Computed values

When Hf<sub>3</sub>NiIr<sub>2</sub>ZnAl<sub>2</sub> in Amm2 is calculated with r²SCAN, the states at the Fermi level per eV per atom of its element (Hf 5d) is 0.64, the states at the Fermi level per eV per atom of its element (Ni 3d) is 0.43, the states at the Fermi level per eV per atom of its element (Ir 5d) is 0.41, the states at the Fermi level per eV per atom of its element (Zn 3d) is 0.011 and the states at the Fermi level per eV per atom of its element (Al 3p) is 0.43.
When Hf3Zr2NbN6 in C2/m is calculated with r²SCAN, the states at the Fermi level per eV per atom of its element (Hf 5d) is 0.33, the states at the Fermi level per eV per atom of its element (Zr 4d) is 0.55, the states at the Fermi level per eV per atom of its element (Nb 4d) is 0.57 and the states at the Fermi level per eV per atom of its element (N 2p) is 0.094.
We ran r²SCAN on Ti2VGa3 in Immm and found that its states at the Fermi level per eV per atom of its element (Ti 3d) is 0.81, its states at the Fermi level per eV per atom of its element (V 3d) is 0.87, its states at the Fermi level per eV per atom of its element (Ga 4s) is 0.005 and its states at the Fermi level per eV per atom of its element (Ga 4p) is 0.13.
We ran r²SCAN on Fe2C2N3H3F5 in C2/c and found that its states at the Fermi level per eV per atom of its element (Fe 3d) is 1.16, its states at the Fermi level per eV per atom of its element (C 2p) is 0.007, its states at the Fermi level per eV per atom of its element (N 2p) is 0.003, its states at the Fermi level per eV per atom of its element (H 1s) is 0.00 and its states at the Fermi level per eV per atom of its element (F 2p) is 0.032.
When TaV<sub>2</sub>Ga<sub>2</sub> in P4/mbm is calculated with r²SCAN, the states at the Fermi level per eV per atom of its element (Ta 5d) is 0.41, the states at the Fermi level per eV per atom of its element (V 3d) is 0.66, the states at the Fermi level per eV per atom of its element (Ga 4s) is 0.005 and the states at the Fermi level per eV per atom of its element (Ga 4p) is 0.057.
When CaAgSi<sub>2</sub> in Pnma is calculated with r²SCAN, the states at the Fermi level per eV per atom of its element (Ca 3d) is 0.26, the states at the Fermi level per eV per atom of its element (Ag 4d) is 0.076 and the states at the Fermi level per eV per atom of its element (Si 3p) is 0.31.
When FePd9Au2 in P4/mmm is calculated with r²SCAN, the states at the Fermi level per eV per atom of its element (Fe 3d) is 0.44, the states at the Fermi level per eV per atom of its element (Pd 4d) is 0.98 and the states at the Fermi level per eV per atom of its element (Au 5d) is 0.18.
We ran r²SCAN on ZrPt<sub>6</sub>Zn<sub>5</sub> in Cmmm and found that its states at the Fermi level per eV per atom of its element (Zr 4d) is 0.45, its states at the Fermi level per eV per atom of its element (Pt 5d) is 0.12 and its states at the Fermi level per eV per atom of its element (Zn 3d) is 0.006.
When KTh<sub>2</sub>Se<sub>6</sub> in Immm is calculated with r²SCAN+rVV10, the states at the Fermi level per eV per atom of its element (Th 6d) is 0.009, the states at the Fermi level per eV per atom of its element (Th 5f) is 0.022 and the states at the Fermi level per eV per atom of its element (Se 4p) is 0.10.
When La<sub>8</sub>CuZn<sub>2</sub> in C2/m is calculated with r²SCAN, the states at the Fermi level per eV per atom of its element (La 5d) is 0.98, the states at the Fermi level per eV per atom of its element (La 4f) is 0.12, the states at the Fermi level per eV per atom of its element (Cu 3d) is 0.095 and the states at the Fermi level per eV per atom of its element (Zn 3d) is 0.018.
We ran r²SCAN on SrCa<sub>6</sub>La in C2/m and found that its states at the Fermi level per eV per atom of its element (Sr 4d) is 0.99, its states at the Fermi level per eV per atom of its element (Ca 3d) is 0.53, its states at the Fermi level per eV per atom of its element (La 5d) is 1.06 and its states at the Fermi level per eV per atom of its element (La 4f) is 0.048.
We ran r²SCAN on LaMn2Si3 in Cmcm and found that its states at the Fermi level per eV per atom of its element (La 5d) is 0.39, its states at the Fermi level per eV per atom of its element (La 4f) is 0.069, its states at the Fermi level per eV per atom of its element (Mn 3d) is 0.54 and its states at the Fermi level per eV per atom of its element (Si 3p) is 0.093.
We ran r²SCAN on Y<sub>4</sub>Mg<sub>3</sub>Mn<sub>2</sub> in P2/m and found that its states at the Fermi level per eV per atom of its element (Y 4d) is 1.13 and its states at the Fermi level per eV per atom of its element (Mn 3d) is 0.39.
When La<sub>3</sub>Ru<sub>2</sub>Sn<sub>2</sub> in Immm is calculated with r²SCAN, the states at the Fermi level per eV per atom of its element (La 5d) is 0.54, the states at the Fermi level per eV per atom of its element (La 4f) is 0.10, the states at the Fermi level per eV per atom of its element (Ru 4d) is 0.78, the states at the Fermi level per eV per atom of its element (Sn 5s) is 0.012 and the states at the Fermi level per eV per atom of its element (Sn 5p) is 0.46.
When Fe<sub>7</sub>CoN<sub>2</sub> in Fm-3m is calculated with r²SCAN, the states at the Fermi level per eV per atom of its element (Fe 3d) is 0.75, the states at the Fermi level per eV per atom of its element (Co 3d) is 1.06 and the states at the Fermi level per eV per atom of its element (N 2p) is 0.084.
When SrAg<sub>2</sub>Zn<sub>9</sub> in R-3m is calculated with r²SCAN, the states at the Fermi level per eV per atom of its element (Sr 4d) is 0.48, the states at the Fermi level per eV per atom of its element (Ag 4d) is 0.039 and the states at the Fermi level per eV per atom of its element (Zn 3d) is 0.005.
We ran r²SCAN on V<sub>3</sub>Fe<sub>4</sub>Ga in R-3m and found that its states at the Fermi level per eV per atom of its element (V 3d) is 0.74, its states at the Fermi level per eV per atom of its element (Fe 3d) is 0.94, its states at the Fermi level per eV per atom of its element (Ga 4s) is 0.015 and its states at the Fermi level per eV per atom of its element (Ga 4p) is 0.22.
We ran r²SCAN on ScAg2Au in Pmmn and found that its states at the Fermi level per eV per atom of its element (Sc 3d) is 0.74, its states at the Fermi level per eV per atom of its element (Ag 4d) is 0.036 and its states at the Fermi level per eV per atom of its element (Au 5d) is 0.044.
When Ti<sub>3</sub>Pd<sub>2</sub>Sn<sub>3</sub> in P-62m is calculated with r²SCAN, the states at the Fermi level per eV per atom of its element (Ti 3d) is 0.97, the states at the Fermi level per eV per atom of its element (Pd 4d) is 0.23, the states at the Fermi level per eV per atom of its element (Sn 5s) is 0.016 and the states at the Fermi level per eV per atom of its element (Sn 5p) is 0.13.
When Li<sub>2</sub>AgGe in R-3m is calculated with r²SCAN, the states at the Fermi level per eV per atom of its element (Ag 4d) is 0.043, the states at the Fermi level per eV per atom of its element (Ge 4s) is 0.018 and the states at the Fermi level per eV per atom of its element (Ge 4p) is 0.39.
When Nb<sub>2</sub>PdAu in P4/mmm is calculated with r²SCAN, the states at the Fermi level per eV per atom of its element (Nb 4d) is 0.89, the states at the Fermi level per eV per atom of its element (Pd 4d) is 0.30 and the states at the Fermi level per eV per atom of its element (Au 5d) is 0.16.
When Y<sub>2</sub>Sc<sub>3</sub>Rh<sub>2</sub> in C2/m is calculated with r²SCAN, the states at the Fermi level per eV per atom of its element (Y 4d) is 1.13, the states at the Fermi level per eV per atom of its element (Sc 3d) is 0.97 and the states at the Fermi level per eV per atom of its element (Rh 4d) is 0.21.
When Hf<sub>4</sub>NbN<sub>5</sub> in I4/m is calculated with r²SCAN, the states at the Fermi level per eV per atom of its element (Hf 5d) is 0.28, the states at the Fermi level per eV per atom of its element (Nb 4d) is 0.63 and the states at the Fermi level per eV per atom of its element (N 2p) is 0.075.
When Hf<sub>3</sub>Co<sub>2</sub>Zn<sub>3</sub> in P-62m is calculated with r²SCAN, the states at the Fermi level per eV per atom of its element (Hf 5d) is 0.84, the states at the Fermi level per eV per atom of its element (Co 3d) is 0.46 and the states at the Fermi level per eV per atom of its element (Zn 3d) is 0.015.
We ran r²SCAN+rVV10 on Y<sub>4</sub>SnSbTe<sub>2</sub> in P2/m and found that its states at the Fermi level per eV per atom of its element (Y 4d) is 0.40, its states at the Fermi level per eV per atom of its element (Sn 5s) is 0.002, its states at the Fermi level per eV per atom of its element (Sn 5p) is 0.098, its states at the Fermi level per eV per atom of its element (Sb 5s) is 0.002, its states at the Fermi level per eV per atom of its element (Sb 5p) is 0.064 and its states at the Fermi level per eV per atom of its element (Te 5s) is 0.002.
We ran r²SCAN on Y3As2P in P-3m1 and found that its states at the Fermi level per eV per atom of its element (Y 4d) is 0.080, its states at the Fermi level per eV per atom of its element (As 4s) is 0.00, its states at the Fermi level per eV per atom of its element (As 4p) is 0.076 and its states at the Fermi level per eV per atom of its element (P 3p) is 0.060.
We ran r²SCAN on SrAg<sub>2</sub>In<sub>2</sub> in I4/mmm and found that its states at the Fermi level per eV per atom of its element (Sr 4d) is 0.58, its states at the Fermi level per eV per atom of its element (Ag 4d) is 0.058, its states at the Fermi level per eV per atom of its element (In 5s) is 0.066 and its states at the Fermi level per eV per atom of its element (In 5p) is 0.56.
We ran r²SCAN on BaFe<sub>3</sub>Ge<sub>2</sub> in P6<sub>3</sub>/mmc and found that its states at the Fermi level per eV per atom of its element (Ba 5d) is 0.67, its states at the Fermi level per eV per atom of its element (Fe 3d) is 0.76, its states at the Fermi level per eV per atom of its element (Ge 4s) is 0.025 and its states at the Fermi level per eV per atom of its element (Ge 4p) is 0.30.
When Sr<sub>2</sub>Cu<sub>3</sub>GaSn<sub>4</sub> in P-4m2 is calculated with r²SCAN, the states at the Fermi level per eV per atom of its element (Sr 4d) is 0.29, the states at the Fermi level per eV per atom of its element (Cu 3d) is 0.13, the states at the Fermi level per eV per atom of its element (Ga 4s) is 0.061, the states at the Fermi level per eV per atom of its element (Ga 4p) is 0.15, the states at the Fermi level per eV per atom of its element (Sn 5s) is 0.059 and the states at the Fermi level per eV per atom of its element (Sn 5p) is 0.50.
We ran r²SCAN on SrPtSbO<sub>6</sub> in P312 and found that its states at the Fermi level per eV per atom of its element (Sr 4d) is 0.053, its states at the Fermi level per eV per atom of its element (Pt 5d) is 1.72, its states at the Fermi level per eV per atom of its element (Sb 5s) is 0.015, its states at the Fermi level per eV per atom of its element (Sb 5p) is 0.041 and its states at the Fermi level per eV per atom of its element (O 2p) is 0.52.
When La<sub>3</sub>SnGe in Fmmm is calculated with r²SCAN, the states at the Fermi level per eV per atom of its element (La 5d) is 0.28, the states at the Fermi level per eV per atom of its element (La 4f) is 0.038, the states at the Fermi level per eV per atom of its element (Sn 5s) is 0.005, the states at the Fermi level per eV per atom of its element (Sn 5p) is 0.075, the states at the Fermi level per eV per atom of its element (Ge 4s) is 0.004 and the states at the Fermi level per eV per atom of its element (Ge 4p) is 0.12.
We ran r²SCAN on ZrTiIr<sub>2</sub> in Cmcm and found that its states at the Fermi level per eV per atom of its element (Zr 4d) is 0.27, its states at the Fermi level per eV per atom of its element (Ti 3d) is 0.42 and its states at the Fermi level per eV per atom of its element (Ir 5d) is 0.29.